LDA run on Sc2GeTe in P3m1, no. 156 finished: density of states within about 0.2 eV of the Fermi level = 0.513 states/eV per atom